Simulation summary

r2SCAN+rVV10 gives P-3m1 Ag2BaS2(0001) on R-3 MgTiO3(0001) an ideal work of separation (W_sep) of 0.933 J/m², a smallest cross-interface atomic separation of 2.42 angstrom and an interfacial dipole of 0.301 eV.

r2SCAN+rVV10 predicts that trigonal lanthanum oxide (0001)/cubic strontium fluoride (111) has an ideal work of separation (W_sep) of 1.40 J/m², a smallest cross-interface atomic separation of 2.43 angstrom and an interfacial dipole of -0.451 eV.

r2SCAN+rVV10 gives CaF2-type nickel disilicide (110)/hexagonal gallium nitride (11-20) (remark: this method failed a lab check: work of separation) an ideal work of separation (W_sep) of 1.52 J/m².

r2SCAN+rVV10 gives cubic zinc gallate (110)/tetragonal barium titanate (110), fit 2 an ideal work of separation (W_sep) of 2.61 J/m², a smallest cross-interface atomic separation of 1.91 angstrom and an interfacial dipole of 1.48 eV.

r2SCAN+rVV10 gives Sb(0001) on Mo2B(101) (CuAl2 structure) a separation work of 1.83 J/m², a work of adhesion (capped at twice the metal surface energy) of 0.60 J/m², a contact angle θ of 0 deg and an interfacial separation of 1.92 angstrom.

r2SCAN+rVV10 gives face-centered cubic lead(100)/tetragonal dizirconium silicide (101), fit 2 an ideal work of separation (W_sep) of 2.11 J/m², a smallest cross-interface atomic separation of 2.80 angstrom and an interfacial contact potential of 0.533 eV.

r2SCAN+rVV10 gives cubic Laves phase MgCu2(111)/monoclinic molybdenum dioxide (010) an ideal work of separation (W_sep) of 2.26 J/m², a smallest cross-interface atomic separation of 1.93 angstrom and an interfacial contact potential of -2.05 eV.

r2SCAN+rVV10 gives cubic cobalt monosilicide (110)/orthorhombic iron diselenide (101) (remark: this method failed a lab check: work of separation) an ideal work of separation (W_sep) of 1.25 J/m².